Computed values

tetragonal BiThPo (space group P4/nmm, No. 129) | PBEsol | square-wire resistivity ρ (w = 8 nm, T = 300 K): 34.4 uOhm cm